Calculated properties

Ti2FeIr2CuGa2 (space group P-4m2) by MACE-MPA-0 (machine-learned potential) → volume of the unit cell (Z = 1) 109.9 Å³
YSc2In3N6 (space group P3m1) by PBEsol → volume of the unit cell (Z = 1) 148.6 Å³, volume per atom 12.38 Å³
Mn6AlSi (space group C2/m) by r2SCAN → volume of the unit cell (16 atoms) 212.0 Å³
Ga4BAs5 (space group I-4) by HISS → volume of the unit cell (Z = 2) 405.8 Å³
α-tin monoxide (space group P4/nmm) by PBE+D3(BJ) → volume of the unit cell (Z = 2) 70.08 Å³, volume per atom 17.52 Å³
TbMn6Ge6 (space group P6/mmm) by PBE → volume of the unit cell 189.9 Å³, number of atoms in the cell 13
NbHfTaC3 (space group Imm2) by HSEsol → volume of the unit cell 135.2 Å³, number of atoms in the cell 12, volume per atom 11.26 Å³
Na2PdF6 (space group P-3m1) by r2SCAN → volume of the unit cell (Z = 1) 109.6 Å³